Simulation summary

Formula  Space group  Theory  Result
C₈H₄N₂  P2₁/c  r2SCAN+D3(BJ)  volume of the unit cell (28 atoms) 306.7 Å³
Mg4PbSi  R3m  vdW-DF-cx  volume of the unit cell (hexagonal axes, 18 atoms) 431.9 Å³; volume per atom 23.99 Å³
B₂BeFe₆  I4/mcm  r2SCAN  volume of the unit cell (36 atoms) 342.0 Å³
Fe₂GeHf  Fm3̄m  PBEsol  volume of the unit cell (16 atoms) 206.2 Å³
NiSi₄Ti  P2/c  MACE-MPA-0 (machine-learned potential)  volume of the unit cell 159.6 Å³; number of formula units Z 2
MgGaNO  Pca21  r2SCAN  volume of the unit cell (Z = 4) 187.6 Å³
B₆CoFe₂Ni₃  Amm2  PBEsol  volume of the unit cell 186.0 Å³; number of atoms in the cell 24
AgS₂Sc  P3m1  r2SCAN+rVV10  volume of the unit cell 82.40 Å³; number of formula units Z 1
O₂Zr  Pbca  PET-OMat-S (machine-learned potential)  volume of the unit cell 326.2 Å³; number of formula units Z 8
BaCdSe₄Sn₂  C2/m  r2SCAN  volume of the unit cell (Z = 2) 467.4 Å³
CoTaV  Ima2  r2SCAN  volume of the unit cell (Z = 4) 166.9 Å³
Co5Al4Ge  P4/mmm  PBEsol  volume of the unit cell 113.6 Å³; number of formula units Z 1
NaBO2  I-42d  PBE  volume of the unit cell 139.4 Å³; number of atoms in the cell 16; volume per atom 8.710 Å³
trirutile MnO₆Sb₂  -  r2SCAN  volume of the unit cell 210.4 Å³; number of formula units Z 2
Pb2MnReO6  I4mm  r2SCAN+U  volume of the unit cell (Z = 2) 278.6 Å³
ZrAuAl  F-43m  PET-MAD-S 1.6 (machine-learned potential)  volume of the unit cell 249.3 Å³; number of atoms in the cell 12; volume per atom 20.78 Å³